Calculated properties

formula, symmetry, theory, result
Li5C18As, "P-6m2, No. 187", r2SCAN, conventional cell volume (24 atoms) 252.0 Å³; volume per atom 10.50 Å³
Sr2ScNbO6, "R-3, No. 148", LC-ωPBE, unit-cell volume (hexagonal axes) 389.1 Å³; number of atoms in the cell 30; volume per atom 12.97 Å³